{"formula": "cubic Zn2MgBa", "sg": "Fm-3m, #225", "xc": "MACE-MPA-0 (machine-learned potential)", "unit cell volume (16 atoms) [Å³]": 428.9}
{"formula": "orthorhombic CoCuLaSrO5", "sg": "Pmm2, #25", "xc": "HSE06 hybrid DFT", "unit cell volume [Å³]": 113.8, "number of atoms in the cell": 9, "volume per atom [Å³]": 12.64}
{"formula": "orthorhombic Mo2BC", "sg": "Cmcm, #63", "xc": "r2SCAN meta-GGA", "unit cell volume [Å³]": 165.3, "number of formula units Z": 4}
{"formula": "cubic FeAgK2F6", "sg": "Fm-3m, #225", "xc": "r2SCAN meta-GGA", "unit cell volume (Z = 4) [Å³]": 628.8}
{"formula": "CsRbSn2Bi2", "sg": "P-6m2", "xc": "r²SCAN+rVV10", "unit cell volume [Å³]": 248.5, "number of formula units Z": 1}
{"formula": "rhombohedral Sb", "sg": "R-3m, #166", "xc": "DFT (PBEsol)", "unit cell volume (hexagonal axes, 6 atoms) [Å³]": 179.2}
{"formula": "Sc8TaSbS4", "sg": "Amm2", "xc": "OFR2", "unit cell volume [Å³]": 568.4, "number of atoms in the cell": 28}
{"formula": "monoclinic Ga3BN2P2", "sg": "Pm, #6", "xc": "DFT (PBEsol)", "unit cell volume [Å³]": 112.6, "number of formula units Z": 1}
{"formula": "cubic PbCsCl3", "xc": "PBE+D3", "unit cell volume [Å³]": 185.5, "number of atoms in the cell": 5}
{"formula": "Ag", "xc": "optB88-vdW", "unit cell volume (4 atoms) [Å³]": 72.03}
{"formula": "tetragonal Sn4AuAg", "sg": "P4/mmm, #123", "xc": "DFT (PBEsol)", "unit cell volume (Z = 1) [Å³]": 149.2, "volume per atom [Å³]": 24.87}
{"formula": "monoclinic Sn4Ni3", "sg": "C2/m, #12", "xc": "DFT (PBEsol)", "unit cell volume (Z = 2) [Å³]": 244.4}